Simulation summary

| compound | symmetry | case | theory | remark | result |
|---|---|---|---|---|---|
| orthorhombic barium monogermanide | Cmcm | mobile electrons | r2SCAN+SOC | The undoped crystal's own electrons and holes change the coefficient by 10 μV/K or more up to 10²¹ per cm³ at 300 K, up to 10²¹ at 600 K and up to 10²¹ at 900 K, and the second set's often at heavier doping and lower temperature too. Those values hang on the overlap, and on giving electrons and holes the same relaxation time. r2SCAN can close a real gap. HSE06 gives these bands no gap | absolute Seebeck coefficient S(T = 300 K) at doping level N = 1e+18 cm⁻³ -9 uV/K; absolute Seebeck coefficient S(T = 300 K) at doping level N = 1e+19 cm⁻³ -9 uV/K; absolute Seebeck coefficient S(T = 300 K) at doping level N = 1e+20 cm⁻³ -11 uV/K; absolute Seebeck coefficient S(T = 300 K) at doping level N = 1e+21 cm⁻³ -19 uV/K |
| trigonal Pt3Cu2 | P-3m1 | - | r2SCAN meta-GGA | - | unscreened Drude plasma energy 7.28 eV; lowest principal unscreened plasma frequency 5.37 eV; plasmonic quality factor −ε_1/ε_2 at 633 nm 0.79; solar-weighted absorptance of an optically thick sample 26 %; visible light transmittance of a 10 nm film 25 %; energy width ΔE of the hyperbolic window 0.00 eV |
| orthorhombic bismuthyl nitrate | Pcca | V(O) defect, site 4d at 0.25 0 0.01 | HSE06 hybrid DFT | further charges may be stable | transition level (2+/0) above E_v 2.65 eV; transition level (2+/0) below E_c 1.44 eV |
| SbInSe2 | R-3m | - | DFT-LDA | doubtful: it includes the strain energy of another functional's geometry | formation energy -0.3 eV per atom |